r2SCAN gives PdSbO4 (I41md) a modulus of elasticity in shear of 66.6 GPa, a Young's modulus (Y) of 179 GPa, a Poisson coefficient of 0.35, a ρ of 6.99 g cm⁻³ and a modulus of hydrostatic compression of 190 GPa.